First-principles data

## GaTiO (gallium titanium oxide) in No. 129
OFR2 results
volume of the conventional unit cell: 82.68 Å³
number of atoms in the cell: 6